Computed values

BaRu2Sb2 (P4/nmm) was studied in r2SCAN+rVV10, where its net magnetic moment per formula unit equals 0.00 μB.

Within r2SCAN+rVV10, V₂O₅ (No. 43) is found to have a net magnetic moment of 0.00 μB per formula unit.

Within r2SCAN+rVV10, MgNiSb2F16 (P-1) is found to have a magnetic moment of 0.00 μB per formula unit.

NiNb₃Se₆ (No. 182) was studied in r²SCAN, where its magnetic moment equals 0.00 μB/formula unit.

Within r2SCAN+rVV10, MnSbO (P4/nmm) is found to have a magnetic moment of 0.00 μB/formula unit.

MoVPt₂Te₈ (No. 3) was studied in MS-B86bl (remark: doubtful), where its magnetic moment per formula unit equals 0.50 μB.

Within GGA-PBE, YZr (No. 221) is found to have a net magnetic moment of 0.00 μB per formula unit.

Within r2SCAN+rVV10, Cs₂TaNiSe₄ (No. 15) (remark: the magnetic order is undecided) is found to have a total magnetic moment per formula unit of 1.00 μB.

Within r²SCAN, BaRhSn (No. 62) is found to have a total magnetic moment per formula unit of 0.00 μB.

Within r²SCAN, Li7In (Fm-3m) is found to have a magnetic moment of 0.00 μB/formula unit.

Ti₂MoC₂N (No. 11) was studied in r²SCAN, where its net magnetic moment per formula unit equals 0.00 μB.

InTeS₂ (No. 166) was studied in r2SCAN+rVV10, where its total magnetic moment equals 0.00 μB/formula unit.

Within r2SCAN+rVV10, Mg₂CdZnSe₄ (No. 121) is found to have a magnetic moment of 0.00 μB/formula unit.

Within r²SCAN, Lu₃Co₂Si₃ (No. 63) is found to have a magnetic moment of 0.00 μB per formula unit.

Within r²SCAN, ScInO₃ (No. 73) is found to have a magnetic moment of 0.00 μB per formula unit.

GdPdZn₂Al (No. 44) was studied in r²SCAN (remark: another spin order may be lower), where its net moment equals 7.29 μB per formula unit.

BaNiTeO₆ (No. 149) was studied in r2SCANh, where its total magnetic moment equals 0.00 μB/formula unit.

K₄Zr₅O₁₂ (No. 164) was studied in r²SCAN, where its net magnetic moment equals 0.00 μB/formula unit.

Within r2SCAN+rVV10, Dy₂AsS (No. 59) (remark: 4f moments left out) is found to have a total magnetic moment of 0.00 μB per formula unit.

Hf₂FeSi (No. 63) was studied in r²SCAN, where its net magnetic moment equals 0.67 μB per formula unit.

Mn₂CoNi (No. 123) was studied in GGA-PBEsol, where its net magnetic moment equals 8.65 μB per formula unit.

Within vdW-DF-cx, FePtAl (P63/mmc) is found to have a magnetic moment of 2.64 μB per formula unit.

CoNi₂Cu₅ (No. 12) was studied in r²SCAN (remark: another spin order may be lower), where its magnetic moment per formula unit equals 2.59 μB.

PrCuSb₂ (No. 129) was studied in LDA (VWN) (remark: other calculations of this phase find no net moment), where its magnetic moment equals 1.97 μB/formula unit.